Calculated properties

Q: What does r²SCAN give for Cu3Au-type TaIr3?
A: The volume of the conventional unit cell (4 atoms) is 59.55 Å³.

Q: What does GGA-PBEsol give for Ag1 B1 Ge1 O4 in I-4?
A: The unit cell volume (14 atoms) is 165.8 Å³.

Q: What does HSE give for Sr3VO6 in Cm?
A: The cell volume (Z = 4) is 672.4 Å³.

Q: What does r²SCAN give for Ni2GaAl in P63/mmc?
A: The cell volume (8 atoms) is 101.3 Å³.

Q: What does r²SCAN give for Fe9 Ge2 Zn1 in I4/mmm?
A: The cell volume V (24 atoms) is 290.4 Å³.

Q: What does vdW-DF-cx give for cementite (Fe3C) in Pnma?
A: The volume of the unit cell (Z = 4) is 145.9 Å³ and the volume per atom is 9.120 Å³.

Q: What does r²SCAN give for In1 N2 Sc1 in P3m1?
A: The unit cell volume is 225.2 Å³ and the number of formula units Z is 4.

Task: estimate the CHGNet 0.3.0 (machine-learned potential) result for Fe2 Si1 Sn1 in P-6m2.
Answer: cell volume (12 atoms) 181.3 Å³

Task: estimate the r²SCAN result for Al1 Ti7 in P-6m2.
Answer: cell volume V (Z = 1) 136.0 Å³

Task: estimate the r²SCAN result for Au6 Pt5 in Immm.
Answer: volume of the conventional unit cell (Z = 2) 380.3 Å³

Q: What does r²SCAN give for B4 Cr1 Nd1 in Pbam?
A: The unit-cell volume (Z = 4) is 253.0 Å³ and the volume per atom is 10.54 Å³.

Task: estimate the DFT-LDA result for hexagonal close-packed Ni.
Answer: cell volume V 20.14 Å³ and number of atoms in the cell 2

Task: estimate the r²SCAN result for TmCuO2 in P63/mmc.
Answer: unit cell volume (Z = 2) 116.2 Å³ and volume per atom 14.53 Å³

Q: What does MACE-MPA-0 (machine-learned potential) give for MgCu2-type LaCo2?
A: The unit cell volume is 393.7 Å³, the number of formula units Z is 8 and the volume per atom is 16.41 Å³.

Q: What does GGA-PBEsol give for chalcopyrite CuInSe2 in I-42d?
A: The unit cell volume (16 atoms) is 386.1 Å³.

Task: estimate the r²SCAN result for wurtzite LaN in P63mc.
Answer: unit cell volume 87.68 Å³, number of atoms in the cell 4 and volume per atom 21.92 Å³